At the PET-OMAD-S (machine-learned potential) level, W4Mo [Fmmm] (+2.4% uniaxial strain along [010], other dimensions held) shows a minimum optical phonon frequency ω_min at the Γ point (imaginary modes negative) of 71.79 cm⁻¹.
According to DFT-HSE06, rhombohedral ZnCuCoSr [R3m] (remark: without LO-TO splitting) has a highest optical phonon frequency at Γ of 204 cm⁻¹.
At the DFT-PBEsol level, tetragonal CuCa₂Sr [P4mm] (remark: without LO-TO splitting) shows a highest optical phonon frequency at Γ of 169 cm⁻¹.
According to r²SCAN+rVV10, triclinic K₂Sb₂TeS₃ [P1] has a me* at 7° from a of 0.12 m_0, a me* at 16° from [011̄] of 1.2 m_0 and an electron effective mass at 23° from c* of 5.5 m_0.
At the DFT-r2SCAN level, monoclinic RhTl₂CsF₆ [P2₁/c] shows an average Bader volume of Cs of 35.0 Å^3, an average Bader volume of Tl of 30.9 Å^3, an average Bader volume of Rh of 12.0 Å^3 and an average Bader volume of F of 15.1 Å^3.
According to DFT-r2SCAN, rhombohedral In₂Zn₉La [R3̄m] has an electron occupation of the 5s subshell per indium atom of 1.5, a band center ε_5s − EF of occupied In states of -5.40 eV, an electron occupation of the 5p subshell per indium atom of 2.8 and a band center ε_5p − EF of occupied In states of -3.66 eV.
At the r²SCAN+rVV10 level, orthorhombic TiAg₂Tl₂Se₄ [C222] shows an E_f of -0.65 eV/atom.
At the DFT-r2SCAN level, cubic ZnAgMgLa [F4̄3m] shows an electronic density of states at the Fermi level N(EF) of 0.48 per eV per atom.